## tetragonal BaZnAgGe2 (I-4m2, no. 119)
DFT (r2SCAN) results
volume of the unit cell (10 atoms): 223.3 Å³
volume per atom: 22.33 Å³